First-principles data

| compound | space group | system | observed | theory | remark | low-frequency dielectric constant |
|---|---|---|---|---|---|---|
| Sr2ScBiO6 | R-3 | - | - | DFT-r2SCAN | - | 33.5 |
| MgIn2TiO6 | R3 | - | - | DFT-r2SCAN | - | 17.1 |
| γ-Ge3N4 | Fd-3m | at 10 GPa | Ge3N4 (phase not stated): static permittivity 6.5 (film) | DFT-PBEsol | - | 14.6 |
| Ta2O5 | Pmmn | - | Ta2O5 (phase not stated): static permittivity 27 (293 K) | r2SCANh | - | 35.4 |
| BaSiV2O8 | P-3m1 | - | - | DFT-PBEsol | - | 11.5 |
| RbBaPS4 | Pnma | - | - | r2SCAN and r2SCAN+rVV10 | - | 8.8 |
| PbCl2-type EuCl2 | - | - | - | r2SCAN+rVV10 and HSE06 | - | 10.3 |
| SrInO6I | P312 | on the lattice of RaInO6I | - | GAM | - | 15.0 |
| bixbyite In2O3 | Ia-3 | - | - | DFT-r2SCAN | - | 10.5 |
| MgCdSSe | P3m1 | +3% biaxial strain in the (0001) plane | - | DFT-PBEsol | - | 9.0 |
| MgZn2Se3 | Cmc21 | on the lattice of MgZn2S3 | - | DFT-r2SCAN | - | 7.3 |
| CsV3[BP2O8(OH)2]2·2H2O | C2/m | - | - | r2SCAN+U and HSE06 | - | 7.2 |
| BaSi4O9 | P-6c2 | - | - | r2SCAN0 | - | 7.5 |
| La2PtO4 | Cmce | - | - | DFT-r2SCAN | - | 17.6 |
| GeSnSSe | Cm | - | - | DFT-r2SCAN | doubtful: it relaxed to a cell whose proportions differ from the given one's by over 8% | 20.7 |
| YAgSeS | P21 | - | - | DFT-r2SCAN | - | 17.1 |
| InGeSe | R-3m | - | - | r2SCAN and r2SCAN+rVV10 | - | 11.6 |
| Rb2Al2Si3O10 | Fdd2 | - | - | DFT-r2SCAN | - | 8.0 |
| Rb3MoO3F3 | R3 | - | - | DFT-PBEsol | - | 7.6 |
| Ag2MgSiSe3S | Cm | - | - | DFT-r2SCAN | - | 8.5 |
| beta-AgGaO2 | - | - | - | DFT-r2SCAN | - | 10.4 |
| Hf3SiO8 | I-42m | - | - | DFT-r2SCAN | - | 19.8 |
| sarcopside-type Co3(PO4)2 | - | - | - | r2SCAN+U and HSE06 | - | 7.1 |
| Ca4BiTe2Br | I4/mmm | - | - | DFT-r2SCAN | - | 13.4 |